{"compound": "Hf2CoIn", "space_group": "No. 123", "method": "r2SCAN", "remark": "the magnetic order is undecided", "magnetization M [Bohr magnetons per atom]": 0.33}